Calculated properties

CsCu3O4 (Cmmm)
functional: PBE
ρ_calc: 4.30 g cm⁻³
energy above the convex hull of competing phases: 101 meV/atom
cohesive energy of the solid: 3.66 eV per atom

trigonal La2IrI (P-3m1)
functional: PBEsol
phonon-limited resistivity along the most conductive direction at 300 K: 48.27 μΩ·cm
ratio of the largest to the smallest principal resistivity: 6.22
ρph(77 K) from Ziman's resistivity formula: 14.79 μΩ·cm
temperature coefficient of the phonon-limited resistivity at 300 K: 0.34 % per K
Drude relaxation time at 300 K: 13.2 fs
Drude plasma frequency ωp from PBEsol: 2.35 eV

cubic Laves phase PrMg2
functional: PBE
remark: 4f moments left out
magnetic moment: 0.00 μB/atom

AgZn2InTe4 (I-4)
functional: r2SCAN+rVV10
E_f: -0.42 eV per atom